DFT results

## HgTi2Cl4 (P-1, triclinic), Br_Cl defect (site 2 of 2), 1/16 substitution
r²SCAN+D3(BJ) results
energy of substitution: 0.56 eV

## Al3Pt2 (I4/mmm, tetragonal), lattice fixed to that of Co2Al3
HSE06 results
minimum optical phonon frequency ω_min at the Γ point (imaginary modes negative): 91.88 cm⁻¹